DFT results

| formula | symmetry | theory | result |
|---|---|---|---|
| orthorhombic Sc5IrBi2 | Pnma | r2SCAN | energy above the ground-state hull 0.0 meV per atom; cohesive energy 4.78 eV/atom; density of states at the Fermi energy 0.64 per eV per atom; bare linear specific-heat coefficient γ_b 12.00 mJ/(mol K²); crystal density 7.40 g/cm³; formation energy per atom including spin-orbit coupling -0.781 eV/atom |
| orthorhombic LaRu2SiC | Cmcm | r2SCAN | energy above the ground-state hull 0.0 meV per atom; cohesive energy 6.37 eV/atom; density of states at the Fermi energy 0.52 per eV per atom; bare linear specific-heat coefficient γ_b 6.15 mJ/(mol K²); crystal density 7.88 g/cm³ |
| cubic Mn22SiC6 | Fm-3m | r2SCAN | energy above the ground-state hull 86 meV per atom; cohesive energy 4.20 eV/atom; density of states at the Fermi energy 0.70 per eV per atom; bare linear specific-heat coefficient γ_b 47.6 mJ/(mol K²); crystal density 7.11 g/cm³ |
| tetragonal Ag4Zn4In | I4/mmm | r2SCAN | energy above the ground-state hull 64 meV per atom; cohesive energy 2.19 eV/atom; density of states at the Fermi energy 0.25 per eV per atom; bare linear specific-heat coefficient γ_b 5.22 mJ/(mol K²); crystal density 9.06 g/cm³ |
| YAu8Al4 | I4/mmm | r2SCAN | energy above the ground-state hull 19 meV per atom; cohesive energy 4.03 eV/atom; density of states at the Fermi energy 0.36 per eV per atom; bare linear specific-heat coefficient γ_b 11.0 mJ/(mol K²); crystal density 12.86 g/cm³; formation energy per atom including spin-orbit coupling -0.523 eV/atom |
| orthorhombic Ni2CoNpO8 | Cmmm | r2SCAN+U | energy above the ground-state hull 131 meV per atom; density of states at the Fermi energy 0.23 per eV per atom; bare linear specific-heat coefficient γ_b 6.6 mJ/(mol K²); crystal density 7.14 g/cm³; formation energy per atom including spin-orbit coupling -1.611 eV/atom |
| InGa2Bi2 | P4/mbm | r2SCAN+rVV10 | energy above the ground-state hull 174 meV per atom; cohesive energy 2.60 eV/atom; density of states at the Fermi energy 0.40 per eV per atom; bare linear specific-heat coefficient γ_b 4.65 mJ/(mol K²); crystal density 8.74 g/cm³; formation energy per atom including spin-orbit coupling 0.161 eV/atom |
| CoMnCr2Se6 | R3 | r2SCAN | energy above the ground-state hull 93 meV per atom; cohesive energy 3.65 eV/atom; density of states at the Fermi energy 0.32 per eV per atom; bare linear specific-heat coefficient γ_b 7.5 mJ/(mol K²); crystal density 5.92 g/cm³ |